Calculated properties

Sm6ZnCu2Al3 [Cmmm] was studied in PET-OMat-S (machine-learned potential), where its unit cell volume equals 573.0 Å³, its number of atoms in the cell equals 24 and its volume per atom equals 23.88 Å³.
CrAu3 [Pm-3m] was studied in DFT-PBEsol, where its unit cell volume equals 66.05 Å³ and its number of atoms in the cell equals 4.
Ta16Os16Ir16Zn15Al [I-43m] was studied in DFT-r2SCAN, where its unit cell volume equals 1897 Å³ and its number of formula units Z equals 2.
Within PET-MAD-S 1.6 (machine-learned potential), Sn3GeSe4 [R3m] is found to have a unit cell volume (hexagonal axes) of 681.4 Å³, a number of formula units Z of 3 and a volume per atom of 28.39 Å³.
Within DFT-r2SCAN, Na2PdClBr3 [Amm2] is found to have a unit cell volume (14 atoms) of 378.8 Å³.
Within DFT-PBEsol, Ti3Si [Pm-3n] is found to have a unit cell volume (Z = 2) of 120.5 Å³ and a volume per atom of 15.07 Å³.
TiAgAl [P63/mmc] was studied in TPSS, where its unit cell volume equals 98.40 Å³ and its number of atoms in the cell equals 6.
Ga5AlSbP5 [Cm] was studied in DFT-PBE, where its unit cell volume equals 533.4 Å³ and its number of atoms in the cell equals 24.
Within RPBE, Ru4CSi3 [R3] is found to have a unit cell volume (hexagonal axes) of 311.0 Å³ and a number of atoms in the cell of 24.
Within DFT-r2SCAN, BaCrHO2 [Ama2] is found to have a unit cell volume of 512.8 Å³ and a number of atoms in the cell of 40.
Within DFT-r2SCAN, ZrTi3N2 [Amm2] is found to have a unit cell volume of 158.8 Å³ and a number of formula units Z of 2.
Within r²SCAN+rVV10, In(NH3)2F3 [C2/m] is found to have a unit cell volume of 220.8 Å³, a number of formula units Z of 2 and a volume per atom of 9.200 Å³.
Sn5Si4Ge [R3m] was studied in PET-OMat-S (machine-learned potential), where its unit cell volume (hexagonal axes) equals 847.4 Å³ and its number of formula units Z equals 3.
Within r²SCAN+rVV10, CsAuClF2 [C2/m] is found to have a unit cell volume (Z = 4) of 501.0 Å³.
LiHgGa3Sb4 [P-43m] was studied in r²SCAN+rVV10, where its unit cell volume (Z = 1) equals 247.0 Å³.
Within DFT-r2SCAN, SrZn2AlSi [I4mm] is found to have a unit cell volume (10 atoms) of 198.2 Å³.
Within r²SCAN+rVV10, Zn4BeS5 [I-4m2] is found to have a unit cell volume (20 atoms) of 365.8 Å³.
Within r²SCAN+U, Fe2PaF11 [Ibam] is found to have a unit cell volume of 745.9 Å³ and a number of atoms in the cell of 56.
stannic oxide (SnO2) [C2/m] was studied in rigid-ion Morse (force field), where its unit cell volume equals 334.6 Å³ and its number of atoms in the cell equals 24.
Within DFT-r2SCAN, CrTiO4 [I41md] is found to have a unit cell volume of 237.8 Å³ and a number of formula units Z of 4.
MnPt2 [Immm] was studied in DFT-HSE06 (remark: not the ground state), where its unit cell volume (6 atoms) equals 92.22 Å³ and its volume per atom equals 15.37 Å³.
Cd2HgSeTe2 [P3m1] was studied in DFT-PBEsol, where its unit cell volume equals 193.8 Å³ and its number of atoms in the cell equals 6.
Within revPBE+D3(BJ), ordered LiCl0.5Br0.5 [P3m1] is found to have a unit cell volume of 85.95 Å³, a number of atoms in the cell of 4 and a volume per atom of 21.49 Å³.
TaOsAgO6 [P312] was studied in DFT-r2SCAN, where its unit cell volume equals 113.7 Å³ and its number of atoms in the cell equals 9.